Computed values

When EuAuAl6 in P4/mmm is calculated with DFT (r2SCAN), the number of electrons per f.u. not assigned to any atom is 0.55.